First-principles data

1. monoclinic Cu$_2$CdSnTeSe$_3$ (Cm, monoclinic): DFT-r2SCAN unit cell volume 414.2 Å³, number of atoms in the cell 16
2. hexagonal HgTiN$_2$ (P6$_3$/mmc, hexagonal): DFT-PBEsol unit cell volume 129.8 Å³, number of formula units Z 2, volume per atom 16.22 Å³
3. monoclinic HgZn$_4$Se$_4$Te (Cm, monoclinic): PET-OMat-S+D3(BJ) (machine-learned potential) unit-cell volume 497.3 Å³, number of formula units Z 2
4. monoclinic Hg$_2$Ge$_2$P$_3$Sb (C2, monoclinic): DFT-r2SCAN unit cell volume 391.6 Å³, number of formula units Z 2, volume per atom 24.47 Å³
5. VSeTe (P-3m1): PBE+D3(BJ) cell volume V (Z = 2) 130.4 Å³
6. monoclinic MgCdTe$_2$ (Cm, monoclinic): revPBE0 conventional cell volume 563.2 Å³, number of formula units Z 4
7. tetragonal AgCuAl$_2$Te$_4$ (I$\bar{4}$, tetragonal): DFT-r2SCAN unit cell volume (Z = 2) 464.2 Å³, volume per atom 29.01 Å³
8. monoclinic Au$_2$ZnSiSe$_2$Te$_2$ (C2, monoclinic): DFT-PBEsol (remark: doubtful) conventional cell volume (Z = 2) 402.3 Å³
9. tetragonal BaMgPb (P4/nmm, tetragonal): DFT-r2SCAN unit-cell volume 204.5 Å³, number of formula units Z 2
10. NbN (Fm-3m): DFT-r2SCAN cell volume V 85.80 Å³, number of formula units Z 4
11. PdIr7Si4 (I-42m): PET-OMat-S (machine-learned potential) volume of the unit cell (Z = 2) 362.7 Å³, volume per atom 15.11 Å³
12. cubic NbPtAl (F$\bar{4}$3m, cubic): PET-MAD-S 1.6 (machine-learned potential) cell volume V (12 atoms) 221.9 Å³
13. hexagonal Ag$_3$Sn (P6$_3$/mmc, hexagonal): DFT-PBEsol unit cell volume 145.5 Å³, number of formula units Z 2
14. monoclinic Al$_5$AsSb$_4$ (Cm, monoclinic): LAK unit cell volume 584.1 Å³, number of formula units Z 2
15. tetragonal CsKPdH$_2$ (I4mm, tetragonal): DFT-PBEsol cell volume 232.5 Å³, number of formula units Z 2, volume per atom 23.25 Å³
16. hexagonal HfNi$_5$ (P6/mmm, hexagonal): DFT-PBE unit-cell volume (Z = 1) 76.62 Å³
17. rhombohedral Lu$_2$ZnTiO$_6$ (R$\bar{3}$, rhombohedral): B1WC conventional cell volume (hexagonal axes) 342.7 Å³, number of formula units Z 3
18. tetragonal LuCoSi (P4/nmm, tetragonal): DFT-HSE06 unit cell volume (Z = 2) 98.47 Å³
19. tetragonal Y$_3$Pd$_{12}$Ag (P4/mmm, tetragonal): DFT-r2SCAN unit-cell volume 268.3 Å³, number of formula units Z 1, volume per atom 16.77 Å³
20. hexagonal Ti$_2$InN (P6$_3$/mmc, hexagonal): PET-MAD-S 1.6 (machine-learned potential) unit cell volume (Z = 2) 115.3 Å³
21. La2TbTiO6 (P21/m): r²SCAN+U unit cell volume (20 atoms) 283.0 Å³
22. FeB-type HfSi (Pnma, orthorhombic): PET-OMAD-S (machine-learned potential) volume of the unit cell 133.8 Å³, number of atoms in the cell 8
23. hexagonal GeNb$_3$Se$_3$ (P6$_3$/m, hexagonal): DFT-PBEsol conventional cell volume (Z = 2) 299.0 Å³, volume per atom 21.36 Å³
24. AlB2-type ScB$_2$ (P6/mmm, hexagonal): r²SCAN+rVV10 volume of the unit cell (3 atoms) 30.03 Å³, volume per atom 10.01 Å³